At the r²SCAN level, Ti3Nb (space group Fm-3m) shows a unit-cell volume (Z = 4) of 283.5 Å³.
At the GGA-PBEsol level, Gd2O3 (space group P6/mmm) shows a unit-cell volume (Z = 1) of 95.73 Å³.
According to vdW-DF-cx, SrCaSeS (space group P4mm) has a unit-cell volume of 210.4 Å³ and a number of formula units Z of 2.
According to r²SCAN+D3, Li2 S3 Zr1 (space group C2/m) has a unit-cell volume of 421.2 Å³ and a number of formula units Z of 4.
At the HSE12s level, ordered Hg0.5Zn0.5SnBi2 (space group I-4) shows a unit-cell volume of 583.9 Å³ and a number of atoms in the cell of 16.
At the HSE level, Ni (space group Pm-3n) (remark: doubtful) shows a unit-cell volume (8 atoms) of 92.23 Å³.
At the GGA-PBEsol level, Pt1 Te1 Y2 (space group R-3m) shows a unit-cell volume (hexagonal axes) of 313.0 Å³ and a number of atoms in the cell of 12.
At the r²SCAN level, Ga2 S1 Se2 (space group Cc) shows a unit-cell volume (20 atoms) of 481.0 Å³.
According to r²SCAN+rVV10, La1 Sb1 Te1 (space group P4/nmm) has a unit-cell volume of 187.1 Å³ and a number of formula units Z of 2.
According to r²SCAN+rVV10, Cs2 I6 Sn1 (space group Fm-3m) has a unit-cell volume (36 atoms) of 1566 Å³.
At the PET-OMAD-S (machine-learned potential) level, Mo1 S9 W2 (space group Cmmm) shows a unit-cell volume (Z = 2) of 647.6 Å³ and a volume per atom of 26.99 Å³.
According to r²SCAN+D3, Ag2 K1 S3 Sb1 (space group P-1) has a unit-cell volume (Z = 4) of 677.0 Å³.